{"compound": "Hf₃GeAs₂", "space_group": "Immm, orthorhombic", "method": "r2SCAN", "conventional cell volume [Å³]": 237.0, "number of formula units Z": 2}
{"compound": "In2GaAlS6", "space_group": "P-6m2", "method": "PBEsol", "conventional cell volume (10 atoms) [Å³]": 206.6}
{"compound": "Cr₂SiBi", "space_group": "P-1, triclinic", "method": "r2SCAN+rVV10", "conventional cell volume (Z = 20) [Å³]": 1461, "volume per atom [Å³]": 18.26}
{"compound": "BaTi₆S₈", "space_group": "P-6, hexagonal", "method": "r2SCAN", "conventional cell volume (15 atoms) [Å³]": 267.8}
{"compound": "Y9Hf2N13", "space_group": "P4/mmm", "method": "r2SCAN", "conventional cell volume [Å³]": 344.4, "number of atoms in the cell": 24, "volume per atom [Å³]": 14.35}
{"compound": "Hf2ZrN", "space_group": "Cmmm", "method": "HSE06", "conventional cell volume (8 atoms) [Å³]": 141.7}
{"compound": "Na₂ZnCl₄", "space_group": "I-42m, tetragonal", "method": "r2SCAN", "conventional cell volume [Å³]": 353.4, "number of formula units Z": 2}
{"compound": "VTi2", "space_group": "Fd-3m", "method": "PBEsol", "conventional cell volume [Å³]": 377.6, "number of formula units Z": 8, "volume per atom [Å³]": 15.73}
{"compound": "Rh₅Cu₄", "space_group": "I4/mmm, tetragonal", "method": "PBEsol", "conventional cell volume [Å³]": 229.0, "number of formula units Z": 2}
{"compound": "PdGaGe₂Ir₂Te₃", "space_group": "P2₁/c, monoclinic", "method": "r2SCAN+rVV10", "conventional cell volume [Å³]": 729.7, "number of formula units Z": 4}
{"compound": "SbTeSe₄", "space_group": "C2/m, monoclinic", "method": "rev-vdW-DF2", "conventional cell volume [Å³]": 324.0, "number of atoms in the cell": 12, "volume per atom [Å³]": 27.00}
{"compound": "BaTeSe", "space_group": "Imm2", "method": "r2SCAN", "conventional cell volume [Å³]": 432.9, "number of formula units Z": 4, "volume per atom [Å³]": 36.07}
{"compound": "SrInAlO₄", "space_group": "P4₁22, tetragonal", "method": "r2SCAN", "conventional cell volume (28 atoms) [Å³]": 363.7}
{"compound": "CuHgSI", "space_group": "Pna2₁, orthorhombic", "method": "PBEsol", "conventional cell volume (16 atoms) [Å³]": 407.2}
{"compound": "CSi7", "space_group": "Pm", "method": "MACE-MPA-0 (machine-learned potential)", "conventional cell volume [Å³]": 280.5, "number of atoms in the cell": 16}
{"compound": "Ca₂MgTe₃", "space_group": "Cc, monoclinic", "method": "r2SCAN-L", "conventional cell volume (24 atoms) [Å³]": 956.9}
{"compound": "B2 RhGa", "space_group": "Pm-3m", "method": "PET-OMat-S (machine-learned potential)", "conventional cell volume (2 atoms) [Å³]": 28.07}
{"compound": "Pb₃SeTe₂", "space_group": "C2/c, monoclinic", "method": "PET-OMat-S (machine-learned potential)", "conventional cell volume (24 atoms) [Å³]": 805.7}
{"compound": "CaAl₂HfO₆", "space_group": "P4/mmm, tetragonal", "method": "MACE-MPA-0 (machine-learned potential)", "conventional cell volume [Å³]": 99.79, "number of formula units Z": 1}
{"compound": "Cs₂LiRhCl₆", "space_group": "P-3m1, trigonal", "method": "r2SCAN", "conventional cell volume [Å³]": 273.4, "number of formula units Z": 1}
{"compound": "Nb₂Mo", "space_group": "I4/mmm, tetragonal", "method": "SG4", "conventional cell volume (6 atoms) [Å³]": 100.1}
{"compound": "Ni2SbAsO8", "space_group": "Imm2", "method": "SevenNet-0 (machine-learned potential)", "conventional cell volume [Å³]": 252.1, "number of formula units Z": 2, "volume per atom [Å³]": 10.50}
{"compound": "xenotime YPO4", "space_group": "I41/amd", "method": "optB86b-vdW", "conventional cell volume (Z = 4) [Å³]": 288.2}
{"compound": "SrPdSb₂O₆", "space_group": "R3, rhombohedral", "method": "LDA", "conventional cell volume (hexagonal axes, 30 atoms) [Å³]": 417.4}